DFT results

Mg8Ga3Sn3 (P-1); r2SCAN meta-GGA; convex hull distance ΔE_hull: 161 meV per atom; cohesive energy: 2.35 eV per atom; total density of states (TDOS) at E_F: 0.37 per eV per atom; Sommerfeld constant without mass enhancement: 12.2 mJ/(mol K²); crystallographic density D_x: 4.21 g/cm^3; formation energy E_f calculated with spin–orbit coupling (SOC): -0.063 eV per atom
MgFeRhO4 (P4_122); r²SCAN+U; vib. entropy (50 K): 4.2 J/(mol K); vib. entropy (100 K): 21.0 J/(mol K); vib. entropy (200 K): 67.2 J/(mol K); vib. entropy (298 K): 113.4 J/(mol K); vib. entropy (600 K): 216.3 J/(mol K); vib. entropy (1000 K): 301.0 J/(mol K)